First-principles data

Within PET-MAD-S 1.6 (machine-learned potential), Pb4GeTe5 (I4, #79) is found to have a unit cell volume of 676.9 Å³, a number of formula units Z of 2 and a volume per atom of 33.85 Å³.
Within r2SCAN+U, orthorhombic LuFeO3 (Pnma) is found to have a volume of the unit cell (20 atoms) of 219.2 Å³.
Fe6In2N (P4/mmm) was studied in r2SCAN (remark: doubtful), where its unit cell volume equals 115.9 Å³ and its number of atoms in the cell equals 9.
La2TiNiS6 (Fm-3m, #225) was studied in SevenNet-l3i5 (machine-learned potential), where its unit-cell volume equals 812.2 Å³ and its number of formula units Z equals 4.
Nb2V4InSn (Pmmn, #59) was studied in r2SCAN, where its unit-cell volume equals 269.8 Å³ and its number of formula units Z equals 2.
Within SevenNet-0 (machine-learned potential), Li3N-type sodium nitride is found to have a unit cell volume of 82.97 Å³, a number of atoms in the cell of 4 and a volume per atom of 20.74 Å³.
Within r2SCAN, CdHg3Se4 (R3m, #160) is found to have a unit cell volume (hexagonal axes) of 707.9 Å³ and a number of formula units Z of 3.
Cd5HgTe6 (C2, #5) was studied in PBEsol, where its unit cell volume equals 821.0 Å³, its number of atoms in the cell equals 24 and its volume per atom equals 34.21 Å³.
boron oxide-I was studied in r2SCAN, where its cell volume V equals 136.7 Å³ and its number of formula units Z equals 3.
CuAl4 (I4/mmm, #139) was studied in r2SCAN, where its conventional cell volume equals 148.3 Å³ and its number of atoms in the cell equals 10.
Within EAM (force field), ω-tantalum (P6/mmm, #191) is found to have a cell volume of 52.28 Å³ and a number of atoms in the cell of 3.
LaTa7O19 (lanthanum heptatantalate) (P-6c2, #188) was studied in r2SCAN, where its volume of the unit cell equals 676.1 Å³, its number of atoms in the cell equals 54 and its volume per atom equals 12.52 Å³.